First-principles data

* Ca2IrInN (P4/mmm, no. 123): DFT-r2SCAN energy above hull 83 meV/atom, cohesive energy 4.35 eV/atom, states at Fermi level 0.52 per eV per atom, unenhanced Sommerfeld coefficient 6.05 mJ/(mol K²), density 6.69 g/cm³, formation energy with spin-orbit coupling -0.654 eV/atom
* BaSr2Te3 (P-3m1, no. 164): r²SCAN+rVV10 isochoric heat capacity (50 K) 86.4 J/(mol K), isochoric heat capacity (100 K) 128.4 J/(mol K), isochoric heat capacity (200 K) 144.0 J/(mol K), isochoric heat capacity (298 K) 147.0 J/(mol K), isochoric heat capacity (600 K) 148.8 J/(mol K), isochoric heat capacity (1000 K) 149.4 J/(mol K)
* beta-cristobalite SiO2 (I-42d, no. 122): DFT-PBEsol mean Grüneisen parameter at 300 K 0.437, heat capacity at constant pressure at 300 K 45.45 J/(mol K), entropy at 298.15 K 42.81 J/(mol K); vs experiment: SiO2 (alpha, P3121): standard entropy 41.84 J/(mol K) (298 K); SiO2 (amorphous): heat capacity 44.4 J/(mol K); SiO2 (quartz, P3121): Grüneisen parameter 0.667 (thermal Grüneisen parameter)
* PbMn2O6 (P-31m, no. 162): r²SCAN+U, quasi-harmonic to first order, at constant pressure, with the electrons' part, if any heat capacity at constant pressure at 300 K by r2SCAN+U 164.7 J/(mol K)